Calculated properties

## La(SO4)Br [C2/m]
DFT (r2SCAN) results
conventional cell volume (28 atoms): 484.1 Å³

## Ba2CuGa3Ge4 [P-4m2]
DFT (r2SCAN) results
unit cell volume (10 atoms): 220.2 Å³

## Cu2ScO4 [C2/c]
DFT (r2SCAN) results
volume of the unit cell: 276.4 Å³
number of formula units Z: 4

## SrMgGa4 [P-6m2, hexagonal]
PET-OMat-S (machine-learned potential) results
unit-cell volume (6 atoms): 130.8 Å³
volume per atom: 21.81 Å³

## HfZr [R-3m, rhombohedral]
PET-MAD-S 1.6 (machine-learned potential) results
unit cell volume (hexagonal axes): 137.8 Å³
number of atoms in the cell: 6
volume per atom: 22.97 Å³

## LaNi3Zn2 [Cmcm, orthorhombic]
DFT-PBEsol results
cell volume (Z = 4): 375.3 Å³
volume per atom: 15.64 Å³

## Hf6AlSiC4 [P-6m2]
DFT-PBE results
cell volume: 179.8 Å³
number of formula units Z: 1

## lithium aluminum diselenide (LiAlSe2) [I-42d, tetragonal]
DFT (r2SCAN) results
unit cell volume: 370.9 Å³
number of atoms in the cell: 16

## VCo3S4 [P-43m, cubic]
hybrid DFT (HSE06) results
volume of the unit cell (8 atoms): 133.0 Å³

## MnP-type PtGe [Pnma]
PET-OMAD-S (machine-learned potential) results
unit cell volume: 129.1 Å³
number of atoms in the cell: 8
volume per atom: 16.14 Å³

## zinc-blende ZnSe [F-43m, cubic]
PET-MAD-S 1.6 (machine-learned potential) results
cell volume V (Z = 4): 181.8 Å³

## CuPt-ordered Ga2PAs [R3m, rhombohedral]
DFT (r2SCAN) results
unit cell volume (hexagonal axes, 12 atoms): 257.7 Å³
volume per atom: 21.47 Å³